Within r²SCAN+rVV10, Rb3CuSnO5 (rubidium copper tin oxide) (P2_1/m) is found to have a volume of the conventional unit cell (20 atoms) of 377.0 Å³. Within PBEsol, IrCoAl2 intermetallic (P4/mmm) is found to have a volume of the conventional unit cell of 199.1 Å³ and a number of atoms in the cell of 16. Within PBE, rock-salt yttrium(III) phosphide (Fm-3m) is found to have a volume of the conventional unit cell (8 atoms) of 181.9 Å³. Within r²SCAN+U, Y2Ni2O5 (yttrium nickel oxide) (P2_1/m) is found to have a volume of the conventional unit cell (Z = 2) of 222.7 Å³ and a volume per atom of 12.37 Å³. Within PBEsol, Ba2PdAuP2 (barium palladium gold phosphide) (Amm2) is found to have a volume of the conventional unit cell of 290.2 Å³ and a number of formula units Z of 2. LiTi2Al5 intermetallic (P4/mmm) was studied in PBE, where its volume of the conventional unit cell equals 125.1 Å³, its number of atoms in the cell equals 8 and its volume per atom equals 15.64 Å³. arsenopyrite-type FeAsSe was studied in PBEsol, where its volume of the conventional unit cell equals 183.1 Å³ and its number of formula units Z equals 4. Within HSE06, LiAg2NbSe2S2 (P2) is found to have a volume of the conventional unit cell (Z = 1) of 234.8 Å³. C6H8Na2O11S2 (P-1) was studied in r²SCAN+rVV10, where its volume of the conventional unit cell (Z = 2) equals 558.5 Å³ and its volume per atom equals 9.630 Å³. AlN (aluminium nitride) (Fm-3m) was studied in PBEsol, where its volume of the conventional unit cell (8 atoms) equals 66.67 Å³. ordered Sn0.3Ge0.3Si0.4 (Imm2) was studied in PBE, where its volume of the conventional unit cell (20 atoms) equals 514.2 Å³. PbZnTe2 (lead zinc telluride) (R-3m) was studied in PBEsol, where its volume of the conventional unit cell (hexagonal axes) equals 331.5 Å³ and its number of atoms in the cell equals 12. Within PBE, A15 Nb3Ga is found to have a volume of the conventional unit cell of 138.7 Å³, a number of atoms in the cell of 8 and a volume per atom of 17.33 Å³. LiMoF4 (lithium molybdenum fluoride) (Cmmm) was studied in r²SCAN+U, where its volume of the conventional unit cell equals 143.4 Å³, its number of formula units Z equals 2 and its volume per atom equals 11.95 Å³. Ca2PdTe (calcium palladium telluride) (Cmcm) was studied in r²SCAN, where its volume of the conventional unit cell equals 451.8 Å³ and its number of atoms in the cell equals 16. Within HSE06, RhIn2 intermetallic (Fm-3m) is found to have a volume of the conventional unit cell of 252.0 Å³ and a number of formula units Z of 4. Within SevenNet-0 (machine-learned potential), VHfCN (I-4m2) is found to have a volume of the conventional unit cell of 170.9 Å³ and a number of formula units Z of 4. Zr2NiAu intermetallic (P4mm) was studied in SevenNet-0 (machine-learned potential), where its volume of the conventional unit cell (4 atoms) equals 73.99 Å³ and its volume per atom equals 18.50 Å³. MoSbAsTe2 (P3m1) was studied in HSE06+D3, where its volume of the conventional unit cell equals 120.8 Å³ and its number of formula units Z equals 1. Sc2H2IBr3 (P3m1) was studied in optB88-vdW, where its volume of the conventional unit cell (Z = 1) equals 165.0 Å³ and its volume per atom equals 20.62 Å³. Y3CoTe (P21/m) was studied in PET-OMat-S (machine-learned potential), where its volume of the conventional unit cell (Z = 2) equals 258.9 Å³. Within PET-MAD-S 1.6 (machine-learned potential), CdHgS2 (Pna21) is found to have a volume of the conventional unit cell (16 atoms) of 412.8 Å³. Within r²SCAN+U, CrNpF6 (C2/m) is found to have a volume of the conventional unit cell of 263.0 Å³ and a number of formula units Z of 2. zircon-type dysprosium orthovanadate was studied in r²SCAN, where its volume of the conventional unit cell (24 atoms) equals 318.5 Å³ and its volume per atom equals 13.27 Å³.